Simulation summary

Calculations on Cu₃AsS₄ [No. 215] with optB88-vdW yield a DOS near E_F (about ±0.4 eV) of 0.378 states/eV per atom.
Calculations on ScLu₂S₄ [No. 8] with BEEF-vdW yield a DOS near E_F (about ±0.4 eV) of 0.299 states/eV per atom.
Calculations on Nb substituting for Sc (9-fold site) in Sc5Si2Sb [Fmmm] (1 in 20) with r²SCAN+D3(BJ)-ATM yield a DOS near E_F (about ±0.4 eV) of 1.062 states/eV per atom.
Calculations on a neutral F vacancy in LiTcF6 [Fm-3m] (32-atom cell) with HISS+SOC (remark: doubtful: the average over energy may be far from the value at the Fermi level itself, and can even change the other way) yield a DOS near E_F (about ±0.4 eV) of 0.330 states/eV per atom.
Calculations on GaPdSc [No. 62] with HSE06 yield a DOS near E_F (about ±0.4 eV) of 0.359 states/eV per atom.
With PBEsol, we obtain for niobium nitride [No. 189] a DOS near E_F (about ±0.4 eV) of 0.173 states/eV per atom.
With MN15-L, we obtain for CuRuAl2 [P4/mmm] (4 + 4 superlattice) a DOS near E_F (about ±0.4 eV) of 0.393 states/eV per atom.
Calculations on MnPt [No. 123] (+0.75% biaxial strain in the (110) plane) with r²SCAN yield a DOS near E_F (about ±0.4 eV) of 0.343 states/eV per atom, a max. Γ phonon freq. (computed cell) of 220.0 1/cm, a maximum site-projected spin moment of 4.120 μ_B, a strain-induced change in total energy of 1.320 meV atom⁻¹ and an average in-plane stress (tensile positive) of 1.899 GPa. In experiments on unstrained MnPt (tetragonal, P4/mmm), the ordered moment is 4.3 μB (for Mn, 290 K).
With PBEsol, we obtain for La₄PS₇ [No. 115] a DOS near E_F (about ±0.4 eV) of 0.173 states/eV per atom.
With HSE12s, we obtain for a Ru-for-Ir substitution in Co₃Ir₄Fe [No. 12] (1 in 16) a DOS near E_F (about ±0.4 eV) of 0.522 states/eV per atom, a spin polarization near the Fermi level of -8.93 %, a total spin magnetic moment of the cell of 50.28 μ_B and a maximum site-projected spin moment of 3.723 μ_B.
Calculations on neutral Si on the Pd site (3-fold site) in Pd₂PtRu₃Si₃ [No. 6] (36-atom cell) with rev-vdW-DF2 (remark: doubtful: the cell, or its vacuum, may be too small for this result) yield a DOS near E_F (about ±0.4 eV) of 0.659 states/eV per atom.
With PBEsol, we obtain for AuSrP [No. 119] a DOS near E_F (about ±0.4 eV) of 0.238 states/eV per atom.